We ran HSE03 on a (10$\bar{1}$0) slab of hexagonal FeGa$_3$Mg$_2$ (space group P6$_3$/mmc) (13.5 Å film) and found that its computed band-gap energy is 0.00 eV. We ran r²SCAN+U on trigonal CoF$_9$Rb$_3$Zn$_2$ (space group P$\bar{3}$m1) and found that its computed band-gap energy is 4.01 eV. When orthorhombic Co$_2$CrMnZr$_2$ (space group Cmcm) is calculated with DFT-HSE06 (remark: doubtful: the cell isn't fully relaxed), the computed band-gap energy is 0.00 eV. We ran r²SCAN+rVV10 on tetragonal FI$_2$PbRb (space group P4/mmm) and found that its computed band-gap energy is 1.81 eV.